Simulation summary

olivine LiFeAsO4 (space group Pnma) / r2SCAN+U / Li phonon band center: 302 cm^-1 / Fe phonon band center: 201 cm^-1 / As phonon band center: 327 cm^-1 / O phonon band center: 453 cm^-1
tetragonal Ti6C2N (space group P42/mnm, No. 136) / r²SCAN / Ti phonon band center: 261 cm^-1 / C phonon band center: 573 cm^-1 / N phonon band center: 529 cm^-1
pyrite-type ZnO2 / r²SCAN / Zn phonon band center: 178 cm^-1 / O phonon band center: 450 cm^-1
Sr7CaPd2O12 (space group R32) / r²SCAN / Sr phonon band center: 146 cm^-1 / Ca phonon band center: 254 cm^-1 / Pd phonon band center: 256 cm^-1 / O phonon band center: 378 cm^-1